Simulation summary

With HSE06, we obtain for YScO₃ (01-12) (space group R-3, #148) (outermost layer O, subsurface O and Y, from the bulk band edges) a conduction band minimum below the vacuum level of -0.13 eV.